First-principles data

| crystal | symmetry | case | method | remark | result |
|---|---|---|---|---|---|
| CaMnCoP$_{2}$ | I-4m2, tetragonal | - | PET-OMat-S (machine-learned potential) | - | minimum optical phonon frequency ω$_{min}$ at the Γ point (imaginary modes negative) 181.8 cm-1 |
| Mg$_{3}$ZnO$_{4}$ | Imm2, orthorhombic | at a pressure of 8 GPa | DFT-PBEsol | - | minimum optical phonon frequency ω$_{min}$ at the Γ point (imaginary modes negative) 171.3 cm-1; κ$_{l}$,avg (300 K) 31.71 W/(m·K); orientation-averaged phonon thermal conductivity at room temperature for isotopically pure material 33.08 W/(m·K) |
| V$_{7}$Cr | I4/mmm, tetragonal | under biaxial strain of +3% in the (001) plane, other dimensions fixed | DFT-PBEsol | - | minimum optical phonon frequency ω$_{min}$ at the Γ point (imaginary modes negative) 140.9 cm-1 |
| PbZn$_{3}$Se$_{2}$Te$_{2}$ | Cm, monoclinic | - | DFT-HSE06 | - | minimum optical phonon frequency ω$_{min}$ at the Γ point (imaginary modes negative) 29.43 cm-1 |
| YCoZnAl$_{2}$ | I4mm, tetragonal | - | DFT-PBEsol | - | minimum optical phonon frequency ω$_{min}$ at the Γ point (imaginary modes negative) 108.2 cm-1 |
| zinc diphosphide (ZnP$_{2}$) | Pna2$_{1}$, orthorhombic | - | DFT-r2SCAN | - | minimum optical phonon frequency ω$_{min}$ at the Γ point (imaginary modes negative) 87.99 cm-1 |
| Hf$_{4}$AuSnN$_{2}$ | P-6m2, hexagonal | - | DFT-PBEsol | - | minimum optical phonon frequency ω$_{min}$ at the Γ point (imaginary modes negative) 50.77 cm-1; phonon-limited basal-plane resistivity at room temperature 25.06 micro-ohm cm; phonon-limited resistivity along the c axis at room temperature 274.8 micro-ohm cm; electron-phonon interaction constant lambda 0.485; electron mean free path (EMFP) at room temperature 6.293 nm |
| Hf$_{2}$CS | R-3m, rhombohedral | - | DFT-PBEsol | - | minimum optical phonon frequency ω$_{min}$ at the Γ point (imaginary modes negative) 137.4 cm-1; phonon-limited basal-plane resistivity at room temperature 21.55 micro-ohm cm; phonon-limited resistivity along the c axis at room temperature 122.6 micro-ohm cm; electron-phonon interaction constant lambda 0.384; electron mean free path (EMFP) at room temperature 8.096 nm |
| K$_{2}$LaYO$_{4}$ | P2/m, monoclinic | - | DFT-r2SCAN | - | minimum optical phonon frequency ω$_{min}$ at the Γ point (imaginary modes negative) 86.83 cm-1; average high-frequency dielectric constant 3.414; direction-averaged n(0) 1.848 |
| Cd$_{3}$Zn$_{3}$S$_{2}$Se$_{4}$ | P3m1, trigonal | +0.8% strain applied along the [1-100] axis | DFT-PBEsol | - | minimum optical phonon frequency ω$_{min}$ at the Γ point (imaginary modes negative) 24.57 cm-1 |
| ZrTiSi | I4/mmm, tetragonal | biaxial ε$_{∥}$ = +1.2%, (001) plane | PET-OMat-S (machine-learned potential) | - | minimum optical phonon frequency ω$_{min}$ at the Γ point (imaginary modes negative) 131.7 cm-1 |
| Mg2ScNbO6 | C2/m | - | DFT-r2SCAN | doubtful: two programs disagree under PBEsol | minimum optical phonon frequency ω$_{min}$ at the Γ point (imaginary modes negative) -46.54 cm-1 |
| NbWMo$_{4}$ | Cmmm, orthorhombic | - | HISS | - | minimum optical phonon frequency ω$_{min}$ at the Γ point (imaginary modes negative) 168.8 cm-1 |
| Pd$_{3}$In | Pm-3m, cubic | -0.8% strain applied along the [110] axis | WC | - | minimum optical phonon frequency ω$_{min}$ at the Γ point (imaginary modes negative) 121.7 cm-1 |
| Mg$_{2}$HgSe$_{2}$Te | Cm, monoclinic | - | PET-OMat-S (machine-learned potential) | - | minimum optical phonon frequency ω$_{min}$ at the Γ point (imaginary modes negative) 31.09 cm-1 |
| Ge$_{2}$S$_{3}$ | R-3, rhombohedral | +1% strain applied along the [0001] axis | rVV10 | - | minimum optical phonon frequency ω$_{min}$ at the Γ point (imaginary modes negative) 71.63 cm-1 |
| BaHSI | P6$_{3}$mc, hexagonal | - | WC | - | minimum optical phonon frequency ω$_{min}$ at the Γ point (imaginary modes negative) 27.48 cm-1 |
| CdHgZn2Se4 | Cm | +1% uniaxial strain along [100] | DFT-HSE06 | - | minimum optical phonon frequency ω$_{min}$ at the Γ point (imaginary modes negative) 28.97 cm-1 |
| BaSrCa$_{2}$O$_{2}$Te$_{2}$ | P3m1, trigonal | biaxial ε$_{∥}$ = +2.4%, (0001) plane | r2SCAN+D4 | - | minimum optical phonon frequency ω$_{min}$ at the Γ point (imaginary modes negative) 49.20 cm-1; average high-frequency dielectric constant 4.211; direction-averaged n(0) 2.052; birefringence (n$_{e}$ − n$_{o}$) -0.019 |
| LaZrPO6 | P312 | - | MACE-MPA-0 (machine-learned potential) | - | minimum optical phonon frequency ω$_{min}$ at the Γ point (imaginary modes negative) 71.07 cm-1 |
| Sc2RuPd | P4/mmm | - | DFT-r2SCAN | - | minimum optical phonon frequency ω$_{min}$ at the Γ point (imaginary modes negative) 129.9 cm-1 |
| 2H-germanium | - | biaxial ε$_{∥}$ = +2.4%, (11-20) plane | DFT-r2SCAN | - | minimum optical phonon frequency ω$_{min}$ at the Γ point (imaginary modes negative) 61.48 cm-1 |
| In$_{3}$BNAs$_{3}$ | Cm, monoclinic | - | PET-MAD-S 1.6 (machine-learned potential) | - | minimum optical phonon frequency ω$_{min}$ at the Γ point (imaginary modes negative) 36.94 cm-1 |
| Pb$_{2}$CaBiBr$_{2}$Cl | P4/mmm, tetragonal | - | DFT-r2SCAN | doubtful | minimum optical phonon frequency ω$_{min}$ at the Γ point (imaginary modes negative) -25.54 cm-1 |